- orthorhombic Ti2NbB4 (Immm): MS0 spectral reflectance at 589 nm 51.45 %, refractive index at a wavelength of 589 nm 3.332, optical constant k at λ = 589 nm 2.948, refractive index at a wavelength of 193 nm 2.176, optical constant k at λ = 193 nm 2.219
- HfZrNi (Cm): DFT-r2SCAN hyperbolic spectral bandwidth Δ(ħω) 0.00 eV, average imaginary part of the interband relative permittivity (800–2500 nm) 43
- tetragonal Na2BaSrAs2 (P-4m2): PBEsol+D3(BJ) calculated bandgap energy 0.87 eV
- monoclinic C13H11CdCl2NO5(001) surface (P21), terminated by Cl over Cl and Cd, from the bulk band edges: DFT-HSE06 surface electron affinity χ 4.27 eV
- tetragonal TiPtNiZn (I-4m2), under uniaxial strain of -2.25% in the [100] direction, other dimensions fixed: DFT-PBEsol lowest zone-center optical phonon frequency (negative if imaginary) 151.2 cm-1
- trigonal Ag2ScTi2S6 (P-31m): r²SCAN + spin-orbit coupling mL(Ti) with spins along the c direction -0.007 Bohr magnetons, Ti orbital magnetic moment (spin quantization axis along [1 −1 0]) -0.010 Bohr magnetons
- monoclinic Ga4N3P (Pm), C replacing N (site 3 of 3), 1 out of 12: DFT-r2SCAN length of lattice vector a 5.536 Å, b-axis lattice constant 3.282 Å, c-axis length 5.893 Å, mean distance between the dopant and its 4 nearest neighbours 1.976 Å, relative change in volume per atom -0.039 %
- junction between In0.875Ga0.125As0.5625Sb0.4375 and Al0.125Ga0.875As0.25Sb0.75, strained to GaSb (001): HSE06 + spin-orbit coupling barrier height for electrons going from In0.875Ga0.125As0.5625Sb0.4375 to Al0.125Ga0.875As0.25Sb0.75 0.449 eV, barrier height for holes going from In0.875Ga0.125As0.5625Sb0.4375 to Al0.125Ga0.875As0.25Sb0.75 -0.0662 eV, calculated energy gap of In0.875Ga0.125As0.5625Sb0.4375 0.0982 eV, calculated energy gap of Al0.125Ga0.875As0.25Sb0.75 0.481 eV
- rhombohedral Ba2LaSbO6 (R-3), electrons: r²SCAN + spin-orbit coupling thermopower S with 1e+18 carriers/cm³ at 900 K -704 μV/K, thermopower S with 1e+19 carriers/cm³ at 900 K -506 μV/K, thermopower S with 1e+20 carriers/cm³ at 900 K -310 μV/K, thermopower S with 1e+21 carriers/cm³ at 900 K -130 μV/K
- triclinic Ba2PbAmO6 (P-1): DFT-r2SCAN local magnetic moment on Am 4.55 Bohr magnetons
- cubic Ti4Fe7Ge6 (Im-3m): DFT-r2SCAN ħω_p 1.81 eV, r.m.s. Fermi speed 1.76 ×10⁵ m/s, figure of merit ρ0λ 29.1 ×10⁻¹⁶ Ω m², spin polarisation of the current 24 %
- tetragonal V4RuIr5 (P4/mmm): DFT-r2SCAN per-atom electron population of the occupied V(3d) states 3.9, centroid of the occupied V 3d PDOS (EF = 0) -2.09 eV, per-atom electron population of the occupied Ru(4d) states 7.2, centroid of the occupied Ru 4d PDOS (EF = 0) -3.25 eV, per-atom electron population of the occupied Ir(5d) states 7.9, centroid of the occupied Ir 5d PDOS (EF = 0) -3.60 eV
- BaPt4Pd8 (C2/m), neutral Pt interstitial, 26-atom cell: MS-B86bl density of states N(E) averaged over approximately EF ± 0.4 eV 1.101 states/eV per atom
- orthorhombic Tb3OsO7 (Cmcm): DFT-r2SCAN effective mass of electrons 1.60 m₀
- CaMoO3 (P-1): r²SCAN+U elastic modulus c45 0.3 GPa, elastic modulus c46 -3.5 GPa, elastic modulus c56 1.8 GPa
- monoclinic Rb3TaF7 (Cm): DFT-r2SCAN cohesive energy including spin-orbit coupling 4.62 eV atom⁻¹
- tetragonal Y2RuNi (P4/mmm): HSE12 (remark: without LO-TO splitting) highest optical phonon frequency at Γ 229 cm-1
- monoclinic La2AlGe2 (C2/c): DFT-r2SCAN paramagnetic Curie–Weiss temperature 123 K
- scheelite CaWO4, W on the Ca site: r²SCAN with HSE06 band edges unpaired electron count at charge -2 0.00, unpaired electron count at charge -3 1
- trigonal Rb3KCr2Cl9 (P-3m1): r²SCAN+U+rVV10 NV (300 K) 4.7e+19 cm^-3, VB1–VB2 splitting in the spin channel of the VBM 1.66 eV, separation of the valence-band edges of the two spin channels 2.11 eV
- triclinic AuSe6Br2 (P-1): r²SCAN+rVV10 principal EFG component Vzz at the Br site 34.2 ×10²¹ V/m², ηQ(Br) 0.09, magnitude of CQ(Br) 256 MHz, maximum bromine nuclear quadrupole resonance (NQR) frequency 128 MHz
- Ti2NbSb (Ama2): DFT-PBEsol calculated bandgap energy 0.00 eV
- Y2PuN3 (C2/m): DFT-r2SCAN net magnetization 0.00 μ_B/atom
- monoclinic BaSrTiSe4 (P21/m): DFT-PBEsol calculated bandgap energy 1.64 eV
- tetragonal Ti10VBi5 (I422): DFT-r2SCAN average volume of titanium atoms by Bader partitioning 14.0 Å3, average volume of vanadium atoms by Bader partitioning 18.3 Å3, average volume of bismuth atoms by Bader partitioning 30.6 Å3
- tetragonal HfZr2Ge2 (P4/mbm): r²SCAN with the coupling to phonons electronic heat capacity coefficient γel (r2SCAN functional) 12.49 mJ/(mol K²)
- monoclinic Cu3SbS2 (C2/m): DFT-r2SCAN volume per atom 18.6 Å³/atom
- BaReO4 (I41/a): DFT-HSE06 calculated minimum direct energy gap 2.04 eV
- rhombohedral HgMg3S3Se (R3m): DFT-r2SCAN (remark: without LO-TO splitting) highest optical phonon frequency at Γ 388 cm-1
- hexagonal Ti2Pd3Pt3 (P63/mmc): DFT-r2SCAN 450 nm reflectance 66 %, 550 nm reflectance 63 %, 633 nm reflectance 62 %, 650 nm reflectance 62 %
- P-3m1 CaCd2Sb2(0001) on F-43m CdTe(111)B: r²SCAN+rVV10 with HSE06 band edges barrier height for holes going from CaCd2Sb2 to CdTe 1.45 eV, barrier height for electrons going from CdTe to CaCd2Sb2 0.737 eV
- BaAuP (Cmcm): r²SCAN+rVV10 Ba 5d contribution to N(EF) in states per eV per Ba atom 0.013, Au 5d contribution to N(EF) in states per eV per Au atom 0.001, P 3p contribution to N(EF) in states per eV per P atom 0.010